* Tb2NiBi4 in No. 115: r2SCAN+rVV10 (remark: 4f moments left out) magnetic moment 0.0 Bohr magnetons per atom
* RbBa2Ni2F9 in No. 160: r2SCAN+U magnetic moment 0.0 Bohr magnetons per atom